Simulation summary

We ran optB88-vdW on Hg3TeS2 [C2] and found that its conventional cell volume is 672.8 Å³ and its number of atoms in the cell is 24. We ran PBEsol on CoRuPt2Ni4Si8 [Cm] and found that its unit cell volume is 410.8 Å³ and its number of formula units Z is 2. We ran PBEsol on SiGe [P-6m2] and found that its cell volume is 85.00 Å³ and its number of atoms in the cell is 4. We ran r²SCAN on Zr3Pt [P63/mmc] and found that its unit cell volume is 162.1 Å³ and its number of atoms in the cell is 8. We ran r²SCAN on Sr2Cu [I4/mmm] and found that its cell volume is 210.4 Å³, its number of atoms in the cell is 6 and its volume per atom is 35.06 Å³. We ran HSE06 on YLuTa2O8 [C2] and found that its volume of the conventional unit cell (Z = 2) is 289.3 Å³ and its volume per atom is 12.05 Å³. We ran r²SCAN on Mn5Fe2 [Cmmm] and found that its unit cell volume is 184.7 Å³ and its number of atoms in the cell is 14. When Sc4MgAu5 [P4/mmm] is calculated with r²SCAN, the cell volume (Z = 1) is 190.6 Å³. We ran r²SCAN on RuCu3Si3 [P21/m] and found that its unit-cell volume (Z = 10) is 893.2 Å³. We ran SevenNet-0 (machine-learned potential) on ScNi2In [Immm] and found that its unit-cell volume (Z = 2) is 123.8 Å³ and its volume per atom is 15.47 Å³. We ran LDA on Mg2Ge2AsP3 [C2] and found that its unit cell volume is 352.8 Å³, its number of formula units Z is 2 and its volume per atom is 22.05 Å³. When MnVCo6Ga4 [C2/m] is calculated with MACE-MPA-0 (machine-learned potential), the volume of the conventional unit cell is 287.3 Å³, the number of formula units Z is 2 and the volume per atom is 11.97 Å³.